Simulation summary

With r²SCAN, we obtain for RhCu8 in I4/mmm a unit-cell volume of 211.5 Å³ and a number of atoms in the cell of 18.

With r²SCAN+U, we obtain for Ruddlesden–Popper Sr<sub>2</sub>FeO<sub>3</sub>F a unit cell volume of 196.4 Å³, a number of formula units Z of 2 and a volume per atom of 14.03 Å³.

Calculations on AgPO<sub>3</sub> in R-3, rhombohedral with PET-OMat-S (machine-learned potential) yield a cell volume (hexagonal axes, Z = 6) of 328.7 Å³ and a volume per atom of 10.96 Å³.

With r²SCAN+rVV10, we obtain for TiS2 in P63mc a conventional cell volume of 117.9 Å³ and a number of atoms in the cell of 6.

With HSE, we obtain for CoB in Cmcm a volume of the conventional unit cell (8 atoms) of 60.00 Å³.

Calculations on V<sub>6</sub>AgAu in Pm-3, cubic with GGA-PBEsol yield a cell volume V of 111.1 Å³ and a number of formula units Z of 1.

Calculations on InAlAsBi in P-4m2 with PET-MAD-S 1.6 (machine-learned potential) yield a conventional cell volume of 240.8 Å³, a number of formula units Z of 2 and a volume per atom of 30.10 Å³.

Calculations on SnS in Ama2, orthorhombic with HSE06+D3 yield a unit cell volume of 181.5 Å³ and a number of formula units Z of 4.

With r²SCAN+rVV10, we obtain for BeCN<sub>2</sub> in P3<sub>2</sub>21, trigonal a cell volume of 101.9 Å³ and a number of atoms in the cell of 12.

Calculations on Mg<sub>4</sub>CoCu in P6<sub>2</sub>22, hexagonal with GGA-PBE yield a cell volume of 318.2 Å³ and a number of formula units Z of 3.

Calculations on wurtzite CdSe in P63mc with r²SCAN+D3(BJ) yield a unit-cell volume (4 atoms) of 113.2 Å³.

With MACE-MPA-0 (machine-learned potential), we obtain for Nb<sub>3</sub>V<sub>3</sub>C<sub>2</sub>N<sub>4</sub> in P3m1, trigonal a cell volume of 119.5 Å³ and a number of formula units Z of 1.

Calculations on Sc<sub>2</sub>TiAs<sub>3</sub> in P-3m1, trigonal with r²SCAN yield a cell volume V of 116.2 Å³ and a number of formula units Z of 1.

Calculations on CdHg<sub>2</sub>Zn<sub>2</sub>Te<sub>5</sub> in R3m, rhombohedral with r²SCAN yield a unit-cell volume (hexagonal axes, 30 atoms) of 977.7 Å³.

Calculations on LaSc<sub>3</sub>As<sub>4</sub>Se<sub>4</sub> in Pm, monoclinic with HSE yield a unit cell volume (Z = 1) of 252.7 Å³ and a volume per atom of 21.06 Å³.

Calculations on RbAlSi in P6<sub>3</sub>/mmc, hexagonal with r²SCAN+rVV10 yield a cell volume (6 atoms) of 179.9 Å³ and a volume per atom of 29.99 Å³.